Calculated properties

Crystal, Symmetry, Method, Result
YScN2, P4/mmm, HSE06 + SOC, undoped electrical conductivity over relaxation time at 600 K 0.00070 ×10¹⁸ per Ω m s; undoped electrical conductivity over relaxation time at 900 K 0.031 ×10¹⁸ per Ω m s
LaY2Sn7, Cmmm, DFT (r2SCAN), Vzz(La) 0.92 ×10²¹ V/m²; La-site field-gradient asymmetry parameter 0.99; abs(CQ) for La 4.58 MHz; La NQR frequency ν_NQR (highest line) 0.879 MHz; Vzz(Y) 0.49 ×10²¹ V/m²; Y-site field-gradient asymmetry parameter 0.88